DFT results

Formula  Space group  Case  Theory  Remark  Highest power factor over relaxation time (300 K) [×10¹⁰ W/(m K² s)]  Highest power factor over relaxation time (600 K) [×10¹⁰ W/(m K² s)]  Highest power factor over relaxation time (900 K) [×10¹⁰ W/(m K² s)]
ordered Hg₀.₂₅Cd₀.₇₅Se  P4̄3m, cubic  conduction-band electrons  HSE06 with spin–orbit coupling  -  1.1  3.1  5.6
PrBO3  Pnma  electrons  r2SCAN with spin–orbit coupling  -  14  26  31
wurtzite beryllium selenide  -  conduction-band electrons  r2SCAN with spin–orbit coupling  -  48  130  200
6H-Ba₃SrTa₂O₉  -  hole carriers  HSE06 with spin–orbit coupling  The holes are so heavy that they may hop rather than move in bands, which the calculation assumes  9.0  8.9  8.9